Simulation summary

| crystal | space group | theory | result |
|---|---|---|---|
| Ho2Ni12P7 | P-6 | r2SCAN | plasma frequency ωp 1.89 eV; root-mean-square Fermi velocity 1.85 ×10⁵ m/s; ρλ 28.8 ×10⁻¹⁶ Ω m²; smallest principal plasma frequency 1.17 eV; maximum Drude plasma frequency 2.82 eV; figure of merit ρλ along the optimal transport axis 14.1 ×10⁻¹⁶ Ω m² |
| HfZr2In3 | Cmmm | r2SCAN | plasma frequency ωp 4.73 eV; root-mean-square Fermi velocity 5.74 ×10⁵ m/s; ρλ 13.1 ×10⁻¹⁶ Ω m²; smallest principal plasma frequency 4.16 eV; maximum Drude plasma frequency 5.04 eV; figure of merit ρλ along the optimal transport axis 11.5 ×10⁻¹⁶ Ω m² |
| AgAuSb | F-43m | r2SCAN | plasma frequency ωp 6.21 eV; root-mean-square Fermi velocity 10.1 ×10⁵ m/s; ρλ 13.0 ×10⁻¹⁶ Ω m² |
| YTa2Pd9 | P4/mmm | r2SCAN | plasma frequency ωp 2.24 eV; root-mean-square Fermi velocity 1.86 ×10⁵ m/s; ρλ 21.7 ×10⁻¹⁶ Ω m²; smallest principal plasma frequency 1.73 eV; maximum Drude plasma frequency 2.46 eV; figure of merit ρλ along the optimal transport axis 18.0 ×10⁻¹⁶ Ω m² |